Calculated properties

tetragonal strontium magnesium tungstate, Nb_{W} defect by r²SCAN with HSE06 band edges => free-to-bound emission linewidth at 300 K (electron capture in charge state 0) 0.65 eV
hexagonal TiZr₆As₂ (P-62m, #189) by DFT (r2SCAN) => magnitude of the As quadrupole coupling constant 15.4 MHz, As NQR frequency ν_NQR (highest line) 7.69 MHz
apatite-type strontium vanadate fluoride, F_{O} defect, site 12i at 0.09 0.34 0.57, in the growth that favours it most by r²SCAN with HSE06 band edges (remark: further charges may be stable) => formation energy with the Fermi level at midgap 0.25 eV
(ClO2)NbF6 (Pmmn) by r²SCAN+rVV10 => principal component of the electric field gradient at the niobium site -3.73 ×10²¹ V/m², quadrupole asymmetry parameter for niobium 0.14, magnitude of the Nb quadrupole coupling constant 28.8 MHz, Nb NQR frequency ν_NQR (highest line) 4.80 MHz, principal component of the electric field gradient at the chlorine site -20.0 ×10²¹ V/m², quadrupole asymmetry parameter for chlorine 0.14
Ni5Ir (P4/mmm) by DFT (r2SCAN) => magnetic moment per atom 0.73 μ_B/atom
BaO-terminated cubic perovskite-type BaSnO₃(001) covered by Ni(111) by r²SCAN+rVV10 (remark: this method failed a lab check: a work of adhesion's change between two substrates) => work of interfacial separation per unit area 0.89 J/m2, Wad (capped at 2γ_metal) 0.89 J/m2, contact angle (CA) 130 degrees
Au2Ag2SnSb (I4mm) by DFT (r2SCAN) => lowest Γ-point phonon frequency excluding acoustic modes (imaginary reported as negative) 36.36 cm⁻¹
AuZrTe2 (Amm2) by r²SCAN+rVV10 => average Bader volume of Au 22.1 Å³, average Bader volume of Zr 15.2 Å³, average Bader volume of Te 30.1 Å³
KTaₓSb₁₋ₓO₃ (x = 0.25)/KₓAg₁₋ₓNbO₃ (x = 0.5) heterojunction on SrTiO₃(001) by a dielectric-dependent hybrid+SOC => valence band offset of the first layer with respect to the second layer -1.043 eV, calculated band gap Eg of the first layer 3.582 eV, calculated band gap Eg of the second layer 2.588 eV
monoclinic Co₄FeGe (C2/m, #12) by DFT (r2SCAN) => plasma frequency 5.26 eV, root-mean-square Fermi velocity 4.15 ×10⁵ m/s, ρλ 10.1 ×10⁻¹⁶ Ω m², ωp,min 4.63 eV, largest principal value of ωp 5.64 eV, figure of merit ρλ along the optimal transport axis 8.28 ×10⁻¹⁶ Ω m²
Pb on GaSb(001) by r²SCAN with HSE06 band edges (remark: this method failed a lab check: a barrier's change between two contacts on one III–V crystal; this method failed a lab check: a barrier's change between two nitrides or other such compounds on Si or Ge) => barrier height ΦBn 0.54 eV, barrier height ΦBp 0.00 eV
Rb2CdPH (P21/m) by r²SCAN+rVV10 => magnitude of the H quadrupole coupling constant 0.029 MHz, H NQR frequency ν_NQR (highest line) 0.023 MHz